## thallium nickel sulfide TlNi₂S₃ in No. 164
r2SCAN+rVV10 results
mass per unit volume: 6.25 g/cm³
ΔE vs. competing phases: -8 meV/atom
E_coh per atom: 4.06 eV per atom

## LiLaBr4 in I41/a
r2SCAN+rVV10 results
mass per unit volume: 4.45 g/cm³
ΔE vs. competing phases: 27 meV/atom
E_coh per atom: 4.05 eV per atom

## AgPbI3 in P21/m
r2SCAN+rVV10 results
mass per unit volume: 5.99 g/cm³
ΔE vs. competing phases: 10 meV/atom
E_coh per atom: 2.66 eV per atom

## Dy-Pd-Ga compound DyPd₂Ga₃ in No. 191
DFT (r2SCAN) results
mass per unit volume: 9.42 g/cm³
ΔE vs. competing phases: 6 meV/atom
total density of states (TDOS) at E_F: 0.32 per eV per atom

## Ta2NbN5 in Cmcm
DFT (r2SCAN) results
mass per unit volume: 8.52 g/cm³
E_coh per atom: 6.99 eV per atom

## AlB2-type TiB₂
DFT (PBEsol) results
mass per unit volume: 4.594 g/cm³
mean nearest-neighbour distance: 1.948 Å
a-axis lattice constant: 3.017 Å
c: 3.185 Å
mean distance d_avg of the 12 nearest atoms from the Ti site: 2.360 Å
measured: density 4.5 g/cm³ (pore-free), a = 3.029, c = 3.229 Å (AlB2 type)

## hafnium iron silicide Hf₂FeSi₂ in No. 71
DFT (r2SCAN) results
mass per unit volume: 9.94 g/cm³
ΔE vs. competing phases: 9 meV/atom
E_coh per atom: 6.08 eV per atom
total density of states (TDOS) at E_F: 0.45 per eV per atom

## YbAu in Pm-3m
DFT (r2SCAN) results
mass per unit volume: 13.60 g/cm³
ΔE vs. competing phases: 22 meV/atom
E_coh per atom: 3.65 eV per atom
total density of states (TDOS) at E_F: 0.98 per eV per atom

## potassium manganese oxide K₃MnO₄ in No. 121
r2SCAN+U results
mass per unit volume: 2.69 g/cm³
measured: K3MnO4 (phase not stated): density 2.78 g/cm³

## cadmium zinc niobium sulfide CdZnNb₂S₇ in No. 5
DFT (PBEsol) results
mass per unit volume: 3.830 g/cm³
mean nearest-neighbour distance: 2.289 Å
a-axis lattice constant: 7.466 Å
cell parameter along the b axis: 10.77 Å
c: 6.408 Å
interaxial angle β in the conventional cell: 98.37 deg

## cesium barium hydride Cs₂BaH₄ in No. 138
r2SCAN+rVV10 results
mass per unit volume: 3.31 g/cm³
ΔE vs. competing phases: 80 meV/atom
E_coh per atom: 2.25 eV per atom

## cotunnite-type SrCl₂ in No. 62
r2SCAN+rVV10 results
mass per unit volume: 3.47 g/cm³
ΔE vs. competing phases: -278 meV/atom
E_coh per atom: 4.45 eV per atom
measured: SrCl2 (Fm-3m): cohesive energy 302.7 kcal/mol (298 K); SrCl2 (fluorite, Fm-3m): density 3.052 g/cm³ (300 K, X-ray density)

## Fe3O2Br5 in Cm
r2SCAN+U+rVV10 results
mass per unit volume: 3.59 g/cm³
ΔE vs. competing phases: 169 meV/atom

## Tl₂PbSb₂O₅ in No. 8, spin-unpolarized
vdW-DF-cx results
mass per unit volume: 7.91 g/cm³

## gamma-Fe₂SiO₄ in No. 227
r2SCAN+U results
mass per unit volume: 4.82 g/cm³
measured: density 4.85 g/cm³ (spinel)

## LiAl(CO₃)₂ in No. 148
r2SCAN+rVV10 results
mass per unit volume: 3.00 g/cm³
ΔE vs. competing phases: -65 meV/atom
E_coh per atom: 5.93 eV per atom

## Lu4O4TeSe in P-3m1
rev-vdW-DF2 results
mass per unit volume: 9.45 g/cm³
ΔE vs. competing phases: 35 meV/atom

## K3NaW2Tc2O12 in I-42d
r2SCAN+rVV10 results
mass per unit volume: 6.27 g/cm³
ΔE vs. competing phases: 7 meV/atom
E_coh per atom: 5.60 eV per atom

## SrMgSi in Pnma
LAK results
mass per unit volume: 3.06 g/cm³
ΔE vs. competing phases: 20 meV/atom

## Rb2TiPdAs2 in P-4m2
r2SCAN+rVV10 results
mass per unit volume: 5.14 g/cm³
E_coh per atom: 3.59 eV per atom

## LaScTa2O8 in I-4
DFT (PBE) results
mass per unit volume: 7.290 g/cm³
mean nearest-neighbour distance: 1.973 Å
a-axis lattice constant: 5.257 Å
c: 11.11 Å
average distance between Ta and its 4 nearest neighbours: 1.894 Å

## K2Sr2NF3 in R-3m
r2SCAN+rVV10 results
mass per unit volume: 3.64 g/cm³
ΔE vs. competing phases: 2 meV/atom
E_coh per atom: 4.20 eV per atom

## NaLiTa2O6 in R3, no spin
DFT (r2SCAN) results
mass per unit volume: 6.75 g/cm³
E_coh per atom: 6.43 eV per atom

## lithium copper sulfide Li₂Cu₇S₆ in No. 156
DFT (r2SCAN) results
mass per unit volume: 4.67 g/cm³
ΔE vs. competing phases: 56 meV/atom
E_coh per atom: 3.67 eV per atom
total density of states (TDOS) at E_F: 0.48 per eV per atom